Ru$_2$NaRbO$_6$ in R3
functional: r²SCAN
magnetic moment per atom: 0.00 μB per atom

AlNiNa$_2$O$_4$ in C2/m, double counting: following, kelvin: 600
functional: PBEsol+DMFT at 600 K
magnetic-ion contribution to the states at the poorer edge of that gap: 0.0 %

K2Pb2O3 in I213
functional: r²SCAN
ρ$_{calc}$: 5.96 g/cc
signed distance to the hull of all other phases (positive above): -55 meV per atom
cohesion energy: 3.69 eV atom⁻¹
measured: density 5.98 g/cm³ (cubic)

AsPO$_4$ in Cc
functional: r²SCAN
static relative permittivity: 10.3

Sr2NCl in R-3m
functional: r2SCAN+rVV10
E$_{form}$: -1.75 eV atom⁻¹

silver bismuth telluride (AgBiTe$_2$) in P3m1
functional: r2SCAN+rVV10
incompressibility: 29 GPa

VWC$_2$ in P$\bar{3}$m1
functional: MACE-MPA-0 (machine-learned potential)
incompressibility: 431 GPa

InAuLi$_2$ in F$\bar{4}$3m
functional: PBEsol
C44: 44.17 GPa
Poisson's ratio (Hill): 0.344

AuHf$_2$Sb$_3$ in P$\bar{4}$m2
functional: r²SCAN
ρ$_{calc}$: 11.22 g/cc
signed distance to the hull of all other phases (positive above): 29 meV per atom
cohesion energy: 4.44 eV atom⁻¹
density of states at the Fermi level: 0.47 per eV per atom

HfCrRbF$_7$ in Amm2
functional: r2SCAN+U
volume: 15.3 Å^3/atom

VTa$_2$CN$_2$ in P3m1, lattice fixed to that of Ta$_2$NbCN$_2$
functional: PBEsol
nearest-neighbor distance averaged over all atoms: 2.204 Å
mean bond length between the V site and its 6 nearest neighbours: 2.181 Å

B1 barium oxide
functional: PET-OMAD-S (machine-learned potential)
polycrystalline longitudinal sound velocity: 4.503 km s⁻¹
polycrystalline transverse sound velocity: 2.502 km s⁻¹
Debye temperature (elastic): 301.1 K
measured: longitudinal speed of sound 4.489 km/s (rock salt, 280 K, adiabatic, Hill average of single-crystal constants, ultrasonic pulse), transverse speed of sound 2.473 km/s (rock salt, 280 K, adiabatic, Hill average of single-crystal constants, ultrasonic pulse), Debye temperature 320 K